[DFT (PBEsol)] Mn2 Pt1 Rh1 in I4/mmm: current-weighted electron mean free path at 300 K = 5.3 nm, magnitude of the current spin polarization = 0.0 %